Simulation summary

α-quartz silica in P3$_2$21, complex of F on the O site and an O vacancy defect; HSE06 (remark: F_O–v_O(+3) may not be converged); E$_{bind}$ for E$_F$ at the VBM (positive = bound): -0.80 eV
cubic TiNH in F$\bar{4}$3m; PBEsol (remark: doubtful: the cell's symmetry or starting geometry may have kept it from a lower structure); lowest ω$_{opt}$(Γ) (< 0 if imaginary): -176.0 cm-1